Q: What does hybrid DFT (HSE06) give for Tl2CeCu2Se4 (C2/m)?
A: The computed band gap is 1.16 eV.

Q: What does DFT (r2SCAN) give for Ca3Ga2P4 (Pnnm) (at 300 K)?
A: The cubic forces at classical thermal displacements percent of harmonic is 19, the four phonon percent of heat carrying phonons scattering is 9 and the tunnelling percent of conductivity is 6.

Q: What does r2SCAN+rVV10 give for ordered Hg<sub>0.5</sub>Zn<sub>0.5</sub>Se (No. 33)?
A: The highest phonon frequency is 234 cm-1, the highest longitudinal phonon frequency at gamma is 234 cm-1, the mean phonon frequency is 128 cm-1, the Debye temperature of the mean phonon frequency is 246 K, the widest phonon gap is 12 cm-1 and the zero point energy is 23.9 meV/atom.

Task: estimate the r2SCAN+rVV10 result for I-42d SiO<sub>2</sub> (001) on top of R3m InSe (0001).
Answer: shortest distance across 2.10 Å

Task: estimate the r2SCAN+rVV10 with HSE06 band edges result for the Y vacancy in Sr<sub>2</sub>YAlTe<sub>5</sub> (No. 36) (remark: further charges may be stable).
Answer: transition level above valence band (+1/-1) 0.59 eV, transition level below conduction band (+1/-1) 1.18 eV, transition level above valence band (-2/-3) 1.18 eV and transition level below conduction band (-2/-3) 0.59 eV

Task: estimate the r2SCAN+rVV10 result for Nb<sub>3</sub>PoCl<sub>7</sub> (No. 186).
Answer: electrons per atom (filled shells, Nb 4d) 3.9, band centre from the valence band top (filled shells, Nb 4d) -2.63 eV, electrons per atom (filled shells, Po 6p) 3.9, band centre from the valence band top (filled shells, Po 6p) -1.78 eV, electrons per atom (filled shells, Cl 3p) 5.3 and band centre from the valence band top (filled shells, Cl 3p) -4.38 eV

Task: estimate the HISS result for BaPb3-type yttrium trialuminide (remark: doubtful: it includes the strain energy of another functional's geometry).
Answer: energy relative to the P63/mmc structure 4.48 meV/atom

Q: What does vdW-DF2 give for magnesium boronitride (Mg<sub>3</sub>BN<sub>3</sub>) (No. 123)?
A: The lowest optical phonon at the zone centre (negative if imaginary) is 164.8 cm⁻¹.

Q: What does r2SCAN+rVV10 give for KEuI<sub>3</sub> (No. 63)?
A: The effective density of valence states at 300 K is 2.6e+21 per cm³, the distance to the next valence band of its spin is 0.00 eV and the distance to the valence top of the other spin is 2.63 eV.

Task: estimate the DFT (r2SCAN) result for Rb<sub>2</sub>SrPu<sub>3</sub>O<sub>12</sub> (No. 2).
Answer: effective density of valence states at 300 K 7.1e+20 per cm³, distance to the next valence band of its spin 0.31 eV and distance to the valence top of the other spin 0.58 eV

Q: What does r2SCAN+rVV10 give for C<sub>14</sub>H<sub>5</sub>AsO<sub>5</sub>S<sub>2</sub>W (No. 2)?
A: The volume is 13.7 Å³/atom.

Task: estimate the DFT (r2SCAN) result for RhGa<sub>2</sub>Ge (No. 63).
Answer: permittivity at 633 nm (ε1) -1.4 and permittivity at 633 nm (ε2) 29